| Formula | Space group | Case | Functional | Remark | Effective mass of electrons [m_e] |
|---|---|---|---|---|---|
| Ca6 Hf1 S6 Se2 | Fm-3m, cubic | - | r²SCAN | - | 0.57 |
| Be2SnGeP2As2 | C2 | - | GGA-PBEsol | - | 0.31 |
| Mn2SiSe4 | Pnma | - | r²SCAN | - | 0.69 |
| Ni1 Si64 | P-43m, cubic | - | r²SCAN | - | 0.38 |
| Al1 In1 O8 W2 | P-3m1, trigonal | - | MGGAC | doubtful | 2.24 |
| Ca1 Ga1 I1 O6 | P-31c, trigonal | - | r²SCAN | - | 0.60 |
| Bi3 P1 S3 | P2_1/m, monoclinic | - | r²SCAN+rVV10 | - | 0.26 |
| Fe2 Ge1 Hf1 | Fm-3m, cubic | - | r²SCAN | doubtful | 1.33 |
| Bi1 Ca4 O1 P1 | I4mm, tetragonal | - | r²SCAN | - | 0.32 |
| C6H18SSi2 | C2/c, monoclinic | at a pressure of 4 GPa | r²SCAN+rVV10 | - | 0.71 |
| Ir1 Mg1 O6 Zn2 | R3, rhombohedral | - | r²SCAN | - | 1.50 |
| Li2 Rb2 Se1 Te1 | Imma, orthorhombic | - | mBEEF | - | 0.31 |
| Cl6 In1 K1 Rb2 | R-3, rhombohedral | - | GGA-PBEsol | - | 0.63 |
| olivine-type Mn2SiS4 | Pnma | - | r²SCAN | - | 1.10 |
| Pb3 Se5 Te1 Zn3 | P3m1, trigonal | - | r²SCAN | - | 0.59 |
| Br1 F2 K1 Sn1 | P2_1/m, monoclinic | - | r²SCAN+rVV10 | - | 0.77 |
| MgCd2S3 | P3m1 | +1.2% biaxial strain in the (0001) plane | GGA-PBEsol | - | 0.16 |
| S2 Sr1 | C2/c, monoclinic | - | r²SCAN+rVV10 | - | 0.40 |
| Ba3B2Sn3O12 | P-62m | - | TASK | - | 0.50 |
| Mo1 N4 Sc2 | Fddd, orthorhombic | - | r²SCAN | - | 0.41 |
| Cl1 Cs1 O2 | Cmcm, orthorhombic | +3% (100) biaxial strain | HSE06 | doubtful | 0.93 |
| Cl2 Fe1 O2 Sn2 | C2/m, monoclinic | - | r²SCAN+U+rVV10 | - | 0.46 |
| As3 Bi1 Ca3 Mg6 Sb2 | P31m, trigonal | - | GGA-PBEsol | doubtful | 0.33 |
| Co1 O6 Te1 Ti1 | P-31c, trigonal | - | r²SCAN+U | - | 1.20 |